Computed values

formula & symmetry & case & method & reflectivity difference ΔR between polarisations at λ = 633 nm [points] & volume-normalized absorption cross-section of a small spherical particle in water, averaged over λ = 400–700 nm [μm² per μm³] & volume-normalized absorption cross-section of a small spherical particle in water, averaged over λ = 700–1350 nm [μm² per μm³] & avg. imaginary dielectric constant from band-to-band transitions (800–2500 nm) \\
\hline
Sr4TiMo3O12 & P4/mmm & wavelength: 633, thickness: 10 & DFT (r2SCAN) & 17 & 29.5 & 10.7 & 21.4 \\